Calculated properties

Ti₂B₂C [R3̄m, no. 166] was studied in r2SCAN meta-GGA, where its unit cell volume (hexagonal axes, 15 atoms) equals 137.8 Å³ and its volume per atom equals 9.190 Å³. Within PET-MAD-S 1.6 (machine-learned potential), InCdHg₄Sr₂ [R3̄m, no. 166] is found to have a cell volume V (hexagonal axes, 24 atoms) of 633.7 Å³. SnSi₃Ge₄ [P4̄3m, no. 215] was studied in r2SCAN meta-GGA, where its cell volume V equals 184.6 Å³ and its number of formula units Z equals 1. Within r2SCAN+rVV10, GeSb₂O₇ [P4̄m2, no. 115] is found to have a unit cell volume of 114.1 Å³ and a number of formula units Z of 1. Within HSE06 hybrid DFT, NaMg₂Mo₂O₈(OH)·H₂O [Cm, no. 8] is found to have a unit cell volume (36 atoms) of 411.8 Å³ and a volume per atom of 11.44 Å³. Ru2Ni2Ge3Si [Pm] was studied in PET-OMat-S (machine-learned potential), where its cell volume equals 112.9 Å³ and its number of atoms in the cell equals 8. Within GGA-PBEsol, TaAs [I4₁md, no. 109] is found to have a conventional cell volume (Z = 4) of 136.7 Å³. Within PET-OMat-S (machine-learned potential), CSi₇ [R3m, no. 160] is found to have a unit cell volume (hexagonal axes, 24 atoms) of 427.6 Å³. Within r2SCAN meta-GGA, NbOF₃ [Imm2, no. 44] is found to have a unit-cell volume (Z = 2) of 133.4 Å³. Within r2SCAN+rVV10, BiLaCaSrO₆ [Pc, no. 7] is found to have a cell volume V (20 atoms) of 303.6 Å³ and a volume per atom of 15.18 Å³. Ga₃NPAs [Imm2, no. 44] was studied in PBEsol+D3(BJ), where its unit cell volume equals 209.5 Å³, its number of atoms in the cell equals 12 and its volume per atom equals 17.46 Å³. PdLaSi [P6̄m2, no. 187] was studied in GGA-PBEsol, where its conventional cell volume equals 65.25 Å³ and its number of atoms in the cell equals 3. tetragonal ZrO₂ was studied in GGA-PBE, where its unit cell volume equals 69.27 Å³, its number of formula units Z equals 2 and its volume per atom equals 11.55 Å³. Within PET-OMat-S (machine-learned potential), B1 BaSe is found to have a cell volume (Z = 4) of 299.1 Å³. Within MACE-MPA-0+D3(BJ) (machine-learned potential), RbBiZr2O6 [P4/mmm] is found to have a cell volume of 145.2 Å³ and a number of atoms in the cell of 10. Within HSE06 hybrid DFT, Ru₃Ti [Pm3̄m, no. 221] is found to have a volume of the unit cell (Z = 1) of 55.02 Å³. Within SG4, Hg₂PbSTe₂ [P3m1, no. 156] is found to have a unit cell volume (6 atoms) of 192.7 Å³. Al₅AsSb₄ [R3m, no. 160] was studied in SG4, where its unit cell volume (hexagonal axes) equals 833.7 Å³, its number of formula units Z equals 3 and its volume per atom equals 27.79 Å³. Pb2SSe [P4/nmm] was studied in DFT-LDA, where its conventional cell volume equals 214.8 Å³, its number of formula units Z equals 2 and its volume per atom equals 26.85 Å³. Within r2SCAN+rVV10, Sc₃BiO₆ [Pmc2₁, no. 26] is found to have a unit cell volume (20 atoms) of 240.0 Å³ and a volume per atom of 12.00 Å³. half-Heusler RuZrSb was studied in r2SCAN+rVV10, where its unit-cell volume equals 250.1 Å³, its number of formula units Z equals 4 and its volume per atom equals 20.84 Å³. Within r2SCAN meta-GGA, Ba2Si3 [Cmcm] is found to have a cell volume V (20 atoms) of 548.6 Å³. Within r2SCAN+U, Ni₂Li₂TeO₆ [Cm, no. 8] is found to have a volume of the conventional unit cell (22 atoms) of 242.4 Å³. LiHoC₂N₄ [Pnnm, no. 58] was studied in r2SCAN+rVV10, where its unit cell volume (16 atoms) equals 201.3 Å³. MoWNb₂ [Cmm2, no. 35] was studied in GGA-PBEsol, where its unit-cell volume equals 131.2 Å³ and its number of formula units Z equals 2. Within rev-vdW-DF2, GeYSb₃Te₇ [P3m1, no. 156] is found to have a cell volume V (12 atoms) of 383.5 Å³. Within r2SCAN meta-GGA, IrBa₃O₅ [Pnnm, no. 58] is found to have a unit cell volume (36 atoms) of 600.1 Å³. Within HSE06+D3(BJ), Sn₃ZrSSe₇ [P3m1, no. 156] is found to have a unit cell volume of 288.5 Å³ and a number of atoms in the cell of 12. Within r2SCAN+rVV10, CuNa₄O₄ [I4/m, no. 87] is found to have a cell volume V of 229.7 Å³, a number of formula units Z of 2 and a volume per atom of 12.76 Å³. β-HfB₂O₅ was studied in r2SCAN+D4, where its unit cell volume equals 270.1 Å³, its number of formula units Z equals 4 and its volume per atom equals 8.440 Å³. Zn₄Sr₃Ba₅S₁₂ [Pm, no. 6] was studied in PET-MAD-S 1.6+D3(BJ) (machine-learned potential), where its unit-cell volume (24 atoms) equals 602.8 Å³. Within MACE-MPA-0 (machine-learned potential), Mn₅Si₂Al [I4/mmm, no. 139] is found to have a volume of the unit cell (16 atoms) of 181.0 Å³.